Simulation summary

## trigonal Se [P3121], +1.5% shear strain between [11-20] and [0001]
HSE06+D3 results
calculated band gap: 2.1 eV
experiment: unstrained Se (P3121): band gap 1.8 eV (0 K)

## RuAl(110) on B-ended Ta2B(001) (CuAl2 structure)
r2SCAN+rVV10 results
spacing: 1.58 Å

## RuMnNbSi [F4̄3m, No. 216]
r2SCAN meta-GGA results
states at the Fermi level: 0.056 per eV per atom

## Sn₂Te₅ [C2/m, No. 12]
GGA-PBEsol results
formation energy: -0.1 eV per atom

## Au₂BaO₄(110) [I4₁/a, No. 88], top layer a half layer of Au, then O
r2SCAN meta-GGA results
tensile surface stress averaged over directions: 0.9 N/m

## Mg7In6 [R-3m]
r2SCAN meta-GGA results
electrons outside the atoms per formula unit: 2.52

## Sn₂GaAu₆ [C2/m, No. 12]
r2SCAN meta-GGA results
electrons per atom (filled shells, Sn 5s): 1.7
band centre from the Fermi level (filled shells, Sn 5s): -7.07 eV
electrons per atom (filled shells, Sn 5p): 2.5
band centre from the Fermi level (filled shells, Sn 5p): -3.51 eV

## HfBa₂Te₄ [Pbam, No. 55], temperature: 900, bands: hse06, carriers: electrons, doping: 19
r2SCAN's bands fitted to HSE06's (with spin-orbit coupling) results
band gap of the bands used, in HSE06 with spin-orbit coupling: 0.83 eV